First-principles data

We ran PBEsol on Nb3CrC2N2 (P3m1) and found that its optical reflectance for 589 nm light is 47.59 %, its refractive index at a wavelength of 589 nm is 3.535, its optical extinction coefficient at a wavelength of 589 nm is 2.532, its refractive index at a wavelength of 193 nm is 2.148 and its optical extinction coefficient at a wavelength of 193 nm is 2.334.

We ran r²SCAN+rVV10 on BaNb₄O₆ (P4/mmm, no. 123) and found that its optical reflectance for 589 nm light is 45.47 %, its refractive index at a wavelength of 589 nm is 3.161, its optical extinction coefficient at a wavelength of 589 nm is 2.423, its refractive index at a wavelength of 193 nm is 1.733 and its optical extinction coefficient at a wavelength of 193 nm is 1.432.

When WV₂C (Cmcm, no. 63) is calculated with r2SCAN (remark: doubtful: two programs disagree under PBEsol), the optical reflectance for 589 nm light is 57.46 %, the refractive index at a wavelength of 589 nm is 3.742, the optical extinction coefficient at a wavelength of 589 nm is 3.564 and the optical extinction coefficient at a wavelength of 193 nm is 2.616.

We ran r2SCAN on Ti₂Co₈Zn₃InGa₂ (I4/mmm, no. 139) and found that its optical reflectance for 589 nm light is 55.38 %, its refractive index at a wavelength of 589 nm is 3.750, its optical extinction coefficient at a wavelength of 589 nm is 3.325, its refractive index at a wavelength of 193 nm is 1.705 and its optical extinction coefficient at a wavelength of 193 nm is 1.889.